Task: estimate the DFT (r2SCAN) result for tetragonal FePt6Cu (P4/mmm).
Answer: volume scaling exponent of the magnetic moment 0.71 and modulus of hydrostatic compression 246 GPa

Q: What does DFT (r2SCAN) give for MnCoRh4Ga2 (P4/mmm)?
A: The volume scaling exponent of the magnetic moment is 0.22 and the modulus of hydrostatic compression is 211 GPa.

Q: What does DFT (r2SCAN) give for tetragonal CaCoBN (P4/nmm)?
A: The volume scaling exponent of the magnetic moment is 1.10 and the modulus of hydrostatic compression is 135 GPa.

Q: What does DFT (r2SCAN) give for Gd3Sb5O12 (I-43m)?
A: The volume scaling exponent of the magnetic moment is 0.01 and the modulus of hydrostatic compression is 68.3 GPa.

Task: estimate the DFT (r2SCAN) result for orthorhombic ZnMnSnS4 (Imma).
Answer: volume scaling exponent of the magnetic moment 0.18 and modulus of hydrostatic compression 73.9 GPa

Q: What does r2SCAN+U give for monoclinic Ag2Ni2AsO6 (C2/m)?
A: The volume scaling exponent of the magnetic moment is -0.81 and the modulus of hydrostatic compression is 51.3 GPa.

Q: What does DFT (r2SCAN) give for Sc2Fe2CP2 (C2/m)?
A: The volume scaling exponent of the magnetic moment is 6.06 and the modulus of hydrostatic compression is 102 GPa.

Q: What does DFT (r2SCAN) give for tetragonal YNi9In2 (P4/mbm)?
A: The volume scaling exponent of the magnetic moment is 1.81 and the modulus of hydrostatic compression is 156 GPa.

Q: What does DFT (r2SCAN) give for orthorhombic HfCo (Immm)?
A: The volume scaling exponent of the magnetic moment is 3.76 and the modulus of hydrostatic compression is 149 GPa.

Task: estimate the r2SCAN+U result for triclinic Mn(PO4)F (P-1).
Answer: volume scaling exponent of the magnetic moment 0.24 and modulus of hydrostatic compression 77.1 GPa

Task: estimate the DFT (r2SCAN) result for CrRh2O6 (P42/mnm).
Answer: volume scaling exponent of the magnetic moment 1.93 and modulus of hydrostatic compression 250 GPa

Task: estimate the DFT (r2SCAN) result for orthorhombic Fe5RhPt4 (Pmmm).
Answer: volume scaling exponent of the magnetic moment 0.44 and modulus of hydrostatic compression 215 GPa